Computed values

crystal  symmetry  method  remark  result
Sc3TaRu3 intermetallic  R3m  DFT-r2SCAN  -  unit-cell volume (hexagonal axes, 21 atoms) 372.5 Å³; volume per atom 17.74 Å³
1T-NbSe2  -  BEEF-vdW  -  unit-cell volume 69.99 Å³; number of formula units Z 1
Ba2Cu7Se6 (barium copper selenide)  Amm2  DFT-r2SCAN  -  unit-cell volume (Z = 2) 624.3 Å³
marcasite-type FeSe2  Pnnm  DFT-PBEsol  -  unit-cell volume (Z = 2) 95.22 Å³
BaReO3Cl3  R3  r2SCAN+rVV10  -  unit-cell volume (hexagonal axes, 24 atoms) 541.4 Å³
Ru  Fm-3m  PW91  -  unit-cell volume 55.55 Å³; number of atoms in the cell 4
K2PdC2 (potassium palladium carbide)  P63/mmc  DFT-r2SCAN  -  unit-cell volume 236.7 Å³; number of formula units Z 2; volume per atom 23.67 Å³
Ca4As2HI  R-3m  PET-OMat-S (machine-learned potential)  -  unit-cell volume (hexagonal axes) 645.6 Å³; number of formula units Z 3; volume per atom 26.90 Å³
CaIn2AsP  P-3m1  r2SCAN+rVV10  -  unit-cell volume 254.7 Å³; number of atoms in the cell 10; volume per atom 25.47 Å³
rock salt ScN  Fm-3m  DFT-PBE  -  unit-cell volume 91.74 Å³; number of formula units Z 4
NbTi  Cmmm  PET-MAD-S 1.6 (machine-learned potential)  doubtful: it relaxed to a cell whose proportions differ from the given one's by over 8%  unit-cell volume (Z = 2) 70.87 Å³
Ti2SiGe3  Amm2  HISS+SOC  -  unit-cell volume 182.2 Å³; number of formula units Z 2